compound & symmetry & system & lab value & theory & remark & result \\
\hline
SnSe2 & R-3m & - & SnSe2 (phase not stated): band gap = 1.0 eV (single crystal, indirect, forbidden transitions, optical absorption) & vdW-DF2 & - & calculated band-gap energy 0.00 eV \\
YS2 & C2/m, monoclinic & - & - & revM11 & - & calculated band-gap energy 7.94 eV \\
In4GaN5 & R-3m & - & - & DFT-PBEsol & - & bulk elastic modulus 185 GPa \\
PaPuCl5 & P21/m, monoclinic & - & - & r²SCAN+rVV10 & - & E_f -2.25 eV per atom \\
EuAl2Se4 & Cccm, orthorhombic & at 300 K & - & r²SCAN+rVV10 & - & median speed of the phonons responsible for heat conduction along the easiest heat-flow direction 1.5 km/s; median lifetime of heat-carrying phonons along the direction of highest thermal conductivity 8.0 ps \\
MgAl2O4 & Cmcm, orthorhombic & +1.5% uniaxial strain along [100] & - & DFT (r2SCAN) & - & longest O bond length in the first coordination shell 2.022 angstrom; strain averaged over the two transverse directions -0.180 % \\
PbCdBr2I2 & C2/m, monoclinic & nanosheet, 4 layers & - & PET-MAD-S 1.6+D3(BJ) (machine-learned potential) & - & cleavage energy Ecl 0.18 J m⁻² \\
BaCrSn2F8 & P-1, triclinic & - & - & r²SCAN+U+rVV10 & - & magnetic moment 0.00 μ_B/atom \\
Fr3RbBrCl3 & Amm2, orthorhombic & - & - & hybrid DFT (HSE06) & - & D_calc 4.301 g/cm^3; mean nearest-neighbour distance 3.500 angstrom; unit-cell parameter a 5.028 angstrom; b-axis lattice constant 14.32 angstrom; lattice parameter c 10.09 angstrom; mean distance between the rubidium site and the 6 closest atoms 3.478 angstrom \\
Lu2MnO2Se2 & P-4m2, tetragonal & - & - & DFT (r2SCAN) & - & n(O 2p) per atom summed over filled states 4.9; VBM-referenced center of mass of the occupied O 2p partial DOS -3.70 eV; n(Se 4p) per atom summed over filled states 4.9; VBM-referenced center of mass of the occupied Se 4p partial DOS -2.36 eV \\
Ba3Ag2In & Cmmm & - & - & DFT (r2SCAN) & - & colour parameter L* 68; CIE 1976 a* coordinate 5; CIELAB b* -11; CIELAB chroma C* 12 \\
GdYPt4Sn2 & P-6m2 & - & - & DFT (r2SCAN) & - & electric field gradient Vzz at Sn 17.9 ×10²¹ V/m²; EFG asymmetry parameter η at the Sn site 0.00 \\
Cs5TaO4Cl2 & Amm2, orthorhombic & - & - & hybrid DFT (HSE06) & - & calculated band-gap energy 5.34 eV \\
Mg2Zr3Au3 & P63/mcm & - & - & DFT (r2SCAN) & - & D(EF) 0.50 per eV per atom \\
Ni7(PO4)6 & P-1, triclinic & - & - & r²SCAN+U & - & D(EF) 0.26 per eV per atom \\
Pd3AgBi & P21/m, monoclinic & - & - & DFT (r2SCAN) & - & atomic volume 17.3 Å3/atom \\
CsLiMnTe2 & I-4m2, tetragonal & - & - & r²SCAN+rVV10 & not the ground state & atomic volume 32.1 Å3/atom \\
Li3Tl2 & R-3m & - & - & DFT (r2SCAN) & - & electric field gradient Vzz at Tl -0.55 ×10²¹ V/m²; EFG asymmetry parameter η at the Tl site 0.00 \\
scheelite-type NaLaMo2O8 & I-4, tetragonal & - & - & DFT (r2SCAN) & - & n(La 5d) per atom summed over filled states 1.0; VBM-referenced center of mass of the occupied La 5d partial DOS -2.78 eV; n(La 4f) per atom summed over filled states 0.2; VBM-referenced center of mass of the occupied La 4f partial DOS -1.73 eV; n(Mo 4d) per atom summed over filled states 3.4; VBM-referenced center of mass of the occupied Mo 4d partial DOS -3.63 eV \\
K3InBi2 & Ibam, orthorhombic & - & - & r²SCAN+rVV10 & - & VBM-referenced center of mass of the occupied Bi 6s partial DOS -9.84 eV; n(Bi 6p) per atom summed over filled states 4.1; VBM-referenced center of mass of the occupied Bi 6p partial DOS -0.94 eV \\
CaCoN & P42/mmc & - & - & DFT (r2SCAN) & - & convex hull distance ΔE_hull 0.0 meV/atom; cohesive energy per atom 4.58 eV per atom; D_calc 4.20 g/cm^3 \\
Sr3SbBO3 & P63/mmc & Sb vacancy & - & hybrid DFT (HSE06) & - & double donor level (+2/+1) above Ev 0.84 eV; double donor level (+2/+1) below Ec 2.08 eV; donor level (+1/0) above Ev 2.54 eV; donor ionization energy (+1/0) 0.38 eV; acceptor ionization energy (0/-1) 2.89 eV; acceptor level (0/-1) below Ec 0.03 eV \\
TlFeTe2 & Fdd2 & - & - & r²SCAN+rVV10 & - & bulk elastic modulus 24 GPa \\
PaCoAu & Cmcm, orthorhombic & - & - & DFT (r2SCAN) & - & D(EF) 0.72 per eV per atom \\
Gd(IO3)3 & P21/c, monoclinic & - & - & r²SCAN and HSE06 & - & wavenumber of the most intense infrared band 749 cm-1; integrated IR intensity (strongest peak) 1429 km/mol; sum of infrared (IR) band intensities 7368 km/mol; frequency of the highest polar LO mode 882 cm-1 \\
Hf3NbCN2 & I4mm & (100) surface, 6.7 Å film & - & r²SCAN+SOC & - & DOS within ~0.2 eV of EF 0.415 states/eV per atom \\
Cs7Co4F15 & P21/c & - & - & hybrid DFT (HSE06) & - & calculated band-gap energy 4.96 eV \\
AgAl3As2Te2 & P-4m2 & - & - & DFT (r2SCAN) & - & me* 0.38 m0 \\
Y8NiSe3S4 & R-3m, rhombohedral & - & - & DFT (r2SCAN) & - & bare Drude plasma energy 2.75 eV; minimum unscreened ħω_p over polarizations 2.57 eV; lowest plasmon energy 16.99 eV; plasmonic figure of merit −ε′/ε″ at 633 nm 0.34; solar absorptance at zero transmittance 51 %; visible transmittance T_vis at a film thickness of 10 nm 61 % \\
Sr2Pd3Sb3 & Immm, orthorhombic & - & - & r²SCAN+rVV10 & - & mean Bader charge on strontium atoms 1.43 e; mean Bader charge on palladium atoms -0.63 e; mean Bader charge on antimony atoms -0.33 e \\
Ba4IrO6 & R-3c & - & - & r²SCAN+rVV10 & - & magnetic moment 0.00 μ_B/atom \\
ordered TiTa0.5Nb0.5 & Cmcm, orthorhombic & - & - & DFT (r2SCAN) & - & shear modulus 34.2 GPa; elastic modulus 95.1 GPa; Poisson coefficient 0.39; D_calc 8.66 g/cm^3; hydrostatic bulk modulus 145 GPa; universal anisotropic index 0.99 \\